* Ca2TaWO6 (P21/c): r2SCAN+U Ca phonon band center 208 1/cm, Ta phonon band center 184 1/cm, W phonon band center 170 1/cm, O phonon band center 426 1/cm
* Sr2TaMoO6 (P21/c, monoclinic): DFT-HSE06 largest unsigned sphere-projected magnetic moment among molybdenum sites 1.64 μB